Calculated properties

1. ScTi2Co3 (P4/mmm): MACE-MPA-0 (machine-learned potential) cell volume V 83.27 Å³, number of formula units Z 1, volume per atom 13.88 Å³
2. Bi₂ZnTiO₆ (bismuth zinc titanium oxide) (No. 107): r2SCAN+rVV10 unit cell volume (Z = 2) 261.6 Å³
3. intermetallic Ba₂HgSn (No. 123): PBEsol volume of the unit cell 143.6 Å³, number of formula units Z 1
4. MnF₃ (manganese fluoride) (No. 19): r2SCAN+U+rVV10 unit cell volume (16 atoms) 191.0 Å³, volume per atom 11.94 Å³